Simulation summary

- Li2O7Os2Sr (I4/mmm): r²SCAN calculated lowest direct bandgap 1.05 eV, calculated SOC-corrected band gap 0.62 eV
- Sc6CrO12 (R-3): HSE06 calculated lowest direct bandgap 1.98 eV, calculated SOC-corrected band gap 1.92 eV
- K2Mo2O11Se2 (Pnma): HSE06 calculated lowest direct bandgap 4.06 eV, calculated SOC-corrected band gap 4.04 eV
- rocksalt SeSr: HSE06 calculated lowest direct bandgap 3.70 eV [measured: smallest direct gap 4.47 eV (NaCl structure, 2 K, at X)]
- BiGaO6Sr2 (P2_1/c): HSE06 calculated lowest direct bandgap 2.00 eV, calculated SOC-corrected band gap 2.00 eV, calculated spin-orbit-corrected direct band-gap energy 2.02 eV
- RbS2Sb (P-1): HSE06 calculated lowest direct bandgap 2.71 eV, calculated SOC-corrected band gap 2.67 eV
- kieserite-type ZnSeO4·H2O: HSE06 calculated lowest direct bandgap 5.10 eV, calculated SOC-corrected band gap 5.10 eV
- Pb5SeTe4 (I4/mmm): HSE06 calculated lowest direct bandgap 0.86 eV, calculated SOC-corrected band gap 0.11 eV